Computed values

DFT (LDA) gives I$_\text{Br}$ in a sheet of AuBr (substituted fraction x = 1/18) (remark: doubtful) an E$_{vac}$ − E$_{CBM}$ of 3.10 eV.
DFT (r2SCAN) gives Na2PdTe2 (Cmc21) a total (electronic + ionic) dielectric constant of 15.2.
DFT-PBE gives C (Fd-3m) (+2% biaxial strain in the (001) plane, other dimensions held) a strain-induced change in total energy of 15.99 meV atom⁻¹ and a ⟨σ$_{∥}$⟩ (tension positive) of 21.71 GPa.
PBE+D3(BJ) predicts that a 2D slab of TaSSe has a mean density of states in a window of roughly ±0.2 eV centred on E$_{F}$ of 0.796 states/eV per atom.
Experiment gives BaTi2O5 (C2) a density of 5.2 g/cm³ (monoclinic, single crystal). DFT (r2SCAN) predicts that BaTi2O5 (C2) has a mass density of 5.09 g/cc, an energy above the convex hull of competing phases of 5 meV atom⁻¹ and an E$_{coh}$ of 6.59 eV atom⁻¹.
optB86b-vdW predicts that hexagonal GeTe (#194) (remark: doubtful: the gap is so narrow that the bands may be inverted) has an electron effective mass of 1.19 m_0.
DFT-PBE gives CePdCdIn (F-43m) a formation energy from the elements of -0.45 eV atom⁻¹.
DFT (r2SCAN) gives trigonal CuZnAl (#164) a mass density of 6.42 g/cc, an energy above the convex hull of competing phases of 138 meV atom⁻¹, an E$_{coh}$ of 3.01 eV atom⁻¹ and an electronic density of states at the Fermi level N(E$_{F}$) of 0.30 per eV per atom.